compound & symmetry & method & result \\
\hline
monoclinic KMgNiCl6 & C2, #5 & r2SCAN+U+rVV10 & splitting between the top valence band and the next same-spin band 0.13 eV \\
tetragonal GaTaVO6 & P42nm, #102 & r2SCAN+U & splitting between the top valence band and the next same-spin band 0.56 eV \\
rhombohedral Cs3Tb3NpS8 & R-3m, #166 & r2SCAN+rVV10 & splitting between the top valence band and the next same-spin band 0.18 eV \\
Li4AlCr3O8 & P-1 & r2SCAN+U & splitting between the top valence band and the next same-spin band 0.14 eV \\
monoclinic K3OsBr2F6 & C2/m, #12 & DFT-r2SCAN & splitting between the top valence band and the next same-spin band 0.00 eV \\
monoclinic Ca2MgIrO6 & C2/m, #12 & DFT-r2SCAN & splitting between the top valence band and the next same-spin band 0.25 eV \\
cubic Ca6RuO8 & Fm-3m, #225 & DFT-r2SCAN & splitting between the top valence band and the next same-spin band 0.59 eV \\
monoclinic Rb2Mn(SO4)F3 & P21/c, #14 & r2SCAN+U & splitting between the top valence band and the next same-spin band 0.34 eV \\
triclinic C28H30MnN4O8 & P-1, #2 & r2SCAN+rVV10 & splitting between the top valence band and the next same-spin band 0.35 eV; energy spacing ΔE between the α- and β-spin valence-band tops 2.05 eV \\
monoclinic Bi4MnSe7 & C2/m, #12 & r2SCAN+rVV10 & splitting between the top valence band and the next same-spin band 0.12 eV \\
TlSrPuCl6 & P-31c & r2SCAN+rVV10 & splitting between the top valence band and the next same-spin band 0.00 eV; energy spacing ΔE between the α- and β-spin valence-band tops 1.58 eV \\
trigonal Cs3RbRu2O8 & P-3m1, #164 & DFT-r2SCAN & splitting between the top valence band and the next same-spin band 0.00 eV \\
monoclinic Mg3FeO4 & C2/m, #12 & r2SCAN+U & splitting between the top valence band and the next same-spin band 0.71 eV \\
tetragonal CsRb2MnBr5 & I4/mcm, #140 & r2SCAN+U+rVV10 & splitting between the top valence band and the next same-spin band 0.00 eV \\
monoclinic Mn3Ti5O16 & Cm, #8 & r2SCAN+U & splitting between the top valence band and the next same-spin band 0.06 eV \\
Na2MnPd2O6 & C2/m & r2SCAN+U & splitting between the top valence band and the next same-spin band 0.32 eV \\